Compound	Space group	Method	Volume of the unit cell [Å³]	Number of formula units Z	Volume per atom [Å³]
RhPd5	P4/mmm	rev-vdW-DF2	88.36	1	14.73